DFT results

Calculations on ordered Si0.125Ge0.875 (P-43m, #215) with DFT-LDA yield a cell volume V (8 atoms) of 172.0 Å³ and a volume per atom of 21.50 Å³.

With r²SCAN, we obtain for Sr2AgIn2 (C2/m, #12) a cell volume V of 619.6 Å³, a number of formula units Z of 4 and a volume per atom of 30.98 Å³.

With PET-MAD-S 1.6 (machine-learned potential), we obtain for Y2Ir3Ga (P63/mmc, #194) a unit cell volume (12 atoms) of 213.9 Å³.

Calculations on SbCl5 (P63/mmc, #194) with r2SCAN+D4 yield a unit cell volume (Z = 2) of 376.8 Å³.

Calculations on α-ZrNBr with HSE yield a unit-cell volume (Z = 2) of 143.7 Å³.

With DFT-LDA, we obtain for PbSi3C2Ge2 (P3m1) a cell volume V of 139.5 Å³, a number of formula units Z of 1 and a volume per atom of 17.43 Å³.

Calculations on Ga4TeSe3 (P63mc, #186) with r²SCAN yield a volume of the unit cell of 434.4 Å³ and a number of formula units Z of 2.

Calculations on PtGaSi (P4/nmm, #129) with r²SCAN yield a unit cell volume (6 atoms) of 99.90 Å³.